Mg2Zn2S3Te (No. 156) was studied in WC, where its volume of the conventional unit cell equals 189.5 Å³ and its number of formula units Z equals 1.
Within r2SCAN+U, CoFeSc2GaO7 (No. 186) is found to have a volume of the conventional unit cell (24 atoms) of 271.2 Å³.
Na2TeCl4Br2 (No. 139) was studied in DFT (PBEsol), where its volume of the conventional unit cell (Z = 2) equals 513.3 Å³.
Within r2SCAN+U, KNaCoO3 (C2/c) is found to have a volume of the conventional unit cell of 319.4 Å³ and a number of formula units Z of 4.